DFT results

formula  space group  case  functional  remark  result
Li2Sc3P3S  P3m1  -  r2SCAN  -  crystal density 2.88 g/cm3; energy above the lowest-energy combination of other phases 43 meV per atom; total density of states (TDOS) at EF 0.09 per eV per atom
tetragonal Ga2MoTi5  P-4m2  -  r2SCAN  -  crystal density 6.19 g/cm3
orthorhombic Sn12PdMg5O30  Amm2  -  HSE06  -  crystal density 5.65 g/cm3
triclinic ScAsF8  P-1  -  r2SCAN+rVV10  -  crystal density 3.40 g/cm3; energy above the lowest-energy combination of other phases -24 meV per atom; cohesive energy 4.52 eV/atom
hexagonal LiNa3B4C4  P-6m2  -  r2SCAN  -  crystal density 2.541 g/cm3; mean nearest-neighbour distance 1.934 Å; lattice constant a 5.585 Å; lattice constant c 4.045 Å; average distance between Na and its 18 nearest neighbours 2.656 Å; average distance between Li and its 18 nearest neighbours 2.653 Å
monoclinic RuTi2O6  P21/c  -  r2SCAN  -  crystal density 5.17 g/cm3; energy above the lowest-energy combination of other phases 16 meV per atom; cohesive energy 6.23 eV/atom; total density of states (TDOS) at EF 0.17 per eV per atom
non-crystalline 38.9Al2O3–61.1SiO2 (mol%)  -  -  a learned potential  -  density (d) 2.541 g/cm3; total atom concentration 75.696 atoms/nm³; mean cation co-ordination number 4.183
non-crystalline Si0.75La0.19B0.06O0.495N0.92  -  -  r2SCAN+rVV10  a learned potential made the glass  mass per unit volume 3.677 g/cm3; E 135 GPa; mean number of nearest neighbours around a cation 4.48; average bond length 1.961 Å; energy of formation -1.83 eV/atom
Hf16O31(CO)  P1  no spin  r2SCAN  -  crystal density 10.33 g/cm3; cohesive energy 7.67 eV/atom
monoclinic InFeY4  C2/c  -  r2SCAN  -  crystal density 5.24 g/cm3
non-crystalline 45.9In2O3–32.1Ga2O3–16.5ZnO–5.5Al2O3 (mol%)  -  -  r2SCAN+rVV10  a learned potential made the glass  mass per unit volume 5.915 g/cm3; E 102 GPa; mean number of nearest neighbours around a cation 4.91; average bond length 2.027 Å; energy of formation -1.91 eV/atom
Ba3BeTe2S3  P63/mcm  -  r2SCAN+rVV10  -  crystal density 4.77 g/cm3; cohesive energy 4.51 eV/atom; total density of states (TDOS) at EF 0.117 per eV per atom
CrB4O6N  P63/m  -  r2SCAN+U  -  crystal density 3.27 g/cm3; energy above the lowest-energy combination of other phases 150 meV per atom
hexagonal SnHf2  P63/mmc  -  r2SCAN  -  crystal density 12.35 g/cm3; mean nearest-neighbour distance 2.909 Å; lattice constant a 4.996 Å; lattice constant c 5.919 Å; mean first-shell distance at the Hf site 3.154 Å
KTaMoO6  P3  -  r2SCAN  -  crystal density 4.88 g/cm3; energy above the lowest-energy combination of other phases 70 meV per atom; cohesive energy 6.01 eV/atom
tetragonal Ir2YP  I41/amd  -  PBEsol  -  crystal density 12.34 g/cm3; energy above the lowest-energy combination of other phases -6 meV per atom; total density of states (TDOS) at EF 0.45 per eV per atom